First-principles data

pyrochlore Cd2Re2O7, gap: HSE06, wavelength: 248, period: 100, width: 30, height: 150 by r2SCAN, with independent particles -> index of refraction of the film at 248 nm 1.85, optical constant k of the film at 248 nm 1.33